We ran PBEsol+DMFT on orthorhombic VSnS3Se (Ima2, orthorhombic) and found that its electronic specific heat coefficient is 28.614 mJ/(mol K²).

When orthorhombic CrNiPt3 (Cmcm, orthorhombic) is calculated with r²SCAN, the formation energy relative to the convex hull is 26 meV per atom, the crystal binding energy relative to isolated atoms is 5.31 eV atom⁻¹, the N(E_F) is 0.86 per eV per atom, the bare Sommerfeld coefficient is 10.15 mJ/(mol K²), the mass per unit volume is 16.51 g cm⁻³ and the DFT+SOC formation energy is -0.260 eV atom⁻¹.